Simulation summary

| compound | method | remark | result |
|---|---|---|---|
| 2D heterostructure MoTe$_2$/WSeS | HSE06 with r2SCAN's spin-orbit shift | - | calculated E$_g$(WSeS) 1.90 eV; calculated E$_g$(MoTe$_2$) 1.37 eV |
| 2D heterostructure MgCl$_2$/MoSeTe | HSE06 with r2SCAN's spin-orbit shift | - | calculated E$_g$(MoSeTe) 1.59 eV; calculated E$_g$(MgCl$_2$) 7.44 eV |
| ZrSeS on PtSeTe | HSE06 with r2SCAN's spin-orbit shift | unreliable, as it has next to no gap | calculated E$_g$(PtSeTe) 1.13 eV; calculated E$_g$(ZrSeS) 1.38 eV |